{"compound": "ZrNbSi₂Sb₂", "space_group": "P4mm", "method": "PBEsol", "compression modulus [GPa]": 131}
{"compound": "ZnInGaSe₂S₂", "space_group": "P1", "method": "r2SCAN", "electron polaron coupling constant α": 0.570, "electron polaron binding energy [meV]": 18, "effective mass of the electron polaron [m₀]": 0.22, "valence-band Fröhlich constant": 1.33, "binding energy E_pol of a hole polaron [meV]": 42, "effective longitudinal optical phonon frequency [meV]": 31}